Computed values

Within r2SCAN meta-GGA, Ti6NiIn2 (P-62m) is found to have a Ti 3d partial density of states at the Fermi level per eV per Ti atom of 0.73, a Ni 3d partial density of states at the Fermi level per eV per Ni atom of 0.29, an In 5s partial density of states at the Fermi level per eV per In atom of 0.008 and an In 5p partial density of states at the Fermi level per eV per In atom of 0.13.
Within r2SCAN meta-GGA, Ba8Pt5 (Amm2) is found to have a Ba 5d partial density of states at the Fermi level per eV per Ba atom of 0.47 and a Pt 5d partial density of states at the Fermi level per eV per Pt atom of 0.065.
Within r2SCAN meta-GGA, NbMn2Pt3 (P4/mmm) is found to have a Nb 4d partial density of states at the Fermi level per eV per Nb atom of 0.63, a Mn 3d partial density of states at the Fermi level per eV per Mn atom of 0.082 and a Pt 5d partial density of states at the Fermi level per eV per Pt atom of 0.14.
Within r2SCAN meta-GGA, Mg2ZrIr3 (Cmmm) is found to have a Zr 4d partial density of states at the Fermi level per eV per Zr atom of 0.22 and an Ir 5d partial density of states at the Fermi level per eV per Ir atom of 0.24.
Within r2SCAN+rVV10, Cu2SeBr3 (C2/m) is found to have a Cu 3d partial density of states at the Fermi level per eV per Cu atom of 0.63, a Se 4p partial density of states at the Fermi level per eV per Se atom of 0.26 and a Br 4p partial density of states at the Fermi level per eV per Br atom of 0.34.
MgZn2In (P4/mmm) was studied in r2SCAN meta-GGA, where its Zn 3d partial density of states at the Fermi level per eV per Zn atom equals 0.008, its In 5s partial density of states at the Fermi level per eV per In atom equals 0.065 and its In 5p partial density of states at the Fermi level per eV per In atom equals 0.45.
Ca2Ir3AgGe4 (P-4m2) was studied in r2SCAN meta-GGA, where its Ca 3d partial density of states at the Fermi level per eV per Ca atom equals 0.44, its Ir 5d partial density of states at the Fermi level per eV per Ir atom equals 0.65, its Ag 4d partial density of states at the Fermi level per eV per Ag atom equals 0.11, its Ge 4s partial density of states at the Fermi level per eV per Ge atom equals 0.047 and its Ge 4p partial density of states at the Fermi level per eV per Ge atom equals 0.46.
ScTiCoRu (P4mm) was studied in r2SCAN meta-GGA, where its Sc 3d partial density of states at the Fermi level per eV per Sc atom equals 0.24, its Ti 3d partial density of states at the Fermi level per eV per Ti atom equals 0.28, its Co 3d partial density of states at the Fermi level per eV per Co atom equals 0.16 and its Ru 4d partial density of states at the Fermi level per eV per Ru atom equals 0.15.